DFT results

[r2SCAN meta-GGA] intermetallic ZrPd4Sn [Cmmm]: optical reflectivity R at 450 nm = 44 %, optical reflectivity R at 550 nm = 48 %, optical reflectivity R at 633 nm = 46 %, optical reflectivity R at 650 nm = 45 %
[r²SCAN+rVV10 shifted to the HSE06 gap] NaICl3 [C2/m]: calculated absorption edge offset above E_g = 0.15 eV, threshold energy for direct absorption of 10 per micrometer = 2.18 eV, η_max of an ideal 0.5 μm thick solar cell (direct transitions only) = 19.5 %